r2SCAN+rVV10+SOC gives a sheet of RuS (ruthenium monosulfide) in #129 (4 layers) a cleaving energy of 0.49 J/m^2.
HSE06+D3 predicts that a sheet of TiSn₂S₆ in #162 (1 layer) has a cleaving energy of 0.22 J/m^2.
r2SCAN+D3(BJ) predicts that a sheet of In₃GaTeSe₃ in #6 (2 layers) has a cleaving energy of 0.25 J/m^2.
r2SCAN+rVV10 predicts that a sheet of NbSe2IBr in P-1 (4 layers) has a cleaving energy of 0.26 J/m^2.
HSE06+D3 predicts that a sheet of Hf₂PtSe₃Te₃ in #8 (1 layer) has a cleaving energy of 0.27 J/m^2.
r2SCAN+D3(BJ) gives a sheet of NbTi2Mo2S10 in Cm (2 layers) a cleaving energy of 0.48 J/m^2.
rVV10 predicts that a sheet of Y₂CI₂ in #166 (1 layer) has a cleaving energy of 0.32 J/m^2.
rVV10 predicts that a sheet of P₂S₃ (diphosphorus trisulfide) in #31 (4 layers) has a cleaving energy of 0.28 J/m^2.
rVV10 predicts that a sheet of Bi₂Sb₄SeTe₈ in #12 (2 layers) has a cleaving energy of 0.43 J/m^2.
PET-OMat-S+D3(BJ) (machine-learned potential) predicts that a sheet of Hf₂TiS₅Se in #8 (1 layer) has a cleaving energy of 0.42 J/m^2.
r2SCAN+D3(BJ) predicts that a sheet of ordered ZrS₁.₅Se₀.₅ in #12 (2 layers) has a cleaving energy of 0.33 J/m^2.
r2SCAN+D3(BJ) gives a sheet of In₅Ga₃Te₂Se₆ in #8 (2 layers) a cleaving energy of 0.26 J/m^2.
r2SCAN+D3(BJ) gives a sheet of ordered Hf₀.₆Ti₀.₄Se₂ in #12 (1 layer) a cleaving energy of 0.37 J/m^2.
DFT (LDA) gives a sheet of W2Se3Te in P2/m (2 layers) a cleaving energy of 0.32 J/m^2.
PET-OMat-S+D3(BJ) (machine-learned potential) gives a sheet of bulk Janus 2H-MoSSe (3 layers) a cleaving energy of 0.57 J/m^2.
r2SCAN+D3(BJ) predicts that a sheet of OsOCl₂ in #71 (2 layers) has a cleaving energy of 0.29 J/m^2.